Computed values

Task: estimate the DFT (PBEsol) result for Co4MnAlGa2 (P4/mmm).
Answer: volume of the conventional unit cell (Z = 1) 90.20 Å³

Q: What does DFT (PBE) give for Zr2GeSiO8 (I-4)?
A: The volume of the conventional unit cell is 250.1 Å³, the number of formula units Z is 2 and the volume per atom is 10.42 Å³.

Q: What does DFT (PBE) give for simple cubic Sn?
A: The volume of the conventional unit cell is 30.05 Å³ and the number of atoms in the cell is 1.

Q: What does MS2 give for tetragonal PbTiO3 (P4mm) (remark: doubtful: it relaxed to a cell whose proportions differ from the given one's by over 8%)?
A: The volume of the conventional unit cell is 61.26 Å³, the number of formula units Z is 1 and the volume per atom is 12.25 Å³.

Task: estimate the r2SCAN+rVV10 result for NiCu4P2 (P4/mmm).
Answer: volume of the conventional unit cell (7 atoms) 85.33 Å³

Task: estimate the MACE-MPA-0 (machine-learned potential) result for ZrTaMo2 (Fm-3m).
Answer: volume of the conventional unit cell 285.5 Å³ and number of atoms in the cell 16

Task: estimate the DFT (LDA) result for ZnBa2F6 (P-3m1).
Answer: volume of the conventional unit cell 120.8 Å³, number of atoms in the cell 9 and volume per atom 13.42 Å³

Q: What does DFT (r2SCAN) give for Cd3BeO4 (P-43n)?
A: The volume of the conventional unit cell is 195.8 Å³ and the number of atoms in the cell is 16.

Q: What does DFT (r2SCAN) give for Pb3GaMn4 (R3)?
A: The volume of the conventional unit cell (hexagonal axes, 24 atoms) is 499.8 Å³.

Q: What does vdW-DF3-opt2 give for GdAl2 (Fd-3m)?
A: The volume of the conventional unit cell is 487.2 Å³ and the number of atoms in the cell is 24.

Q: What does DFT (PBE) give for MnCoAs2 (Pmn2_1)?
A: The volume of the conventional unit cell (Z = 2) is 111.2 Å³.

Task: estimate the r2SCANh result for GaHg2CuSe4 (I-42m).
Answer: volume of the conventional unit cell (Z = 2) 403.9 Å³ and volume per atom 25.25 Å³

Task: estimate the HSE06+D3 result for Sn3TiS7Se (Pm).
Answer: volume of the conventional unit cell 275.0 Å³, number of atoms in the cell 12 and volume per atom 22.92 Å³

Q: What does SevenNet-0 (machine-learned potential) give for ZrHf3C4 (Pm-3m)?
A: The volume of the conventional unit cell is 101.8 Å³, the number of formula units Z is 1 and the volume per atom is 12.72 Å³.

Task: estimate the PET-OMAD-S (machine-learned potential) result for Ti2NbCo4Ge4 (Immm).
Answer: volume of the conventional unit cell (22 atoms) 293.2 Å³

Q: What does r2SCAN+D3(BJ) give for C13H12N2O2 (P-1)?
A: The volume of the conventional unit cell (Z = 2) is 534.2 Å³.

Q: What does rev-vdW-DF2 give for Ta3Mo (Fm-3m)?
A: The volume of the conventional unit cell (Z = 4) is 276.6 Å³.

Task: estimate the PET-OMat-S (machine-learned potential) result for Au5Mg5SrBa (Pmmm).
Answer: volume of the conventional unit cell (12 atoms) 285.1 Å³

Task: estimate the hybrid DFT (HSE06) result for Zn3CdS2Se2 (Pm).
Answer: volume of the conventional unit cell 183.0 Å³ and number of atoms in the cell 8

Task: estimate the MACE-MPA-0 (machine-learned potential) result for SnGe2S3 (C2/m).
Answer: volume of the conventional unit cell (24 atoms) 526.4 Å³

Q: What does DFT (r2SCAN) give for PdTiSc (P-62m)?
A: The volume of the conventional unit cell (9 atoms) is 167.9 Å³.

Q: What does DFT (PBEsol) give for SnCuSb2 (I-42d)?
A: The volume of the conventional unit cell (16 atoms) is 464.2 Å³.

Task: estimate the DFT (PBE) result for Ni3Pt5 (Cmm2).
Answer: volume of the conventional unit cell (Z = 2) 225.4 Å³

Task: estimate the DFT (PBEsol) result for ScYSb (P4/nmm).
Answer: volume of the conventional unit cell (6 atoms) 148.4 Å³

Q: What does r2SCAN+rVV10 give for CuMgInTe3 (Cm)?
A: The volume of the conventional unit cell is 372.2 Å³ and the number of atoms in the cell is 12.

Q: What does hybrid DFT (HSE06) give for Rb4BeAsP (R3m)?
A: The volume of the conventional unit cell (hexagonal axes, 21 atoms) is 790.0 Å³.

Task: estimate the MACE-MPA-0 (machine-learned potential) result for ZnPtSr (P-6m2).
Answer: volume of the conventional unit cell (3 atoms) 72.84 Å³

Q: What does r2SCAN+rVV10 give for NbCoSe2 (P2_1/c)?
A: The volume of the conventional unit cell is 312.8 Å³ and the number of atoms in the cell is 16.

Q: What does PET-OMat-S (machine-learned potential) give for La2AuAgSb4 (P-4m2)?
A: The volume of the conventional unit cell (Z = 1) is 212.9 Å³.

Task: estimate the DFT (LDA) result for NbTiSc2Ge2 (P-4m2).
Answer: volume of the conventional unit cell 106.3 Å³, number of atoms in the cell 6 and volume per atom 17.72 Å³

Q: What does PET-OMat-S (machine-learned potential) give for TiWSi2 (Pmc2_1)?
A: The volume of the conventional unit cell (Z = 2) is 115.9 Å³.

Q: What does AM05 give for SiO2 (P6322)?
A: The volume of the conventional unit cell (Z = 4) is 194.7 Å³.